r²SCAN predicts that SrPd2Bi2 [P2_1/m, #11] has a line resistivity at 8 nm linewidth and 300 K (square cross-section, r2SCAN) of 52.8 micro-ohm cm.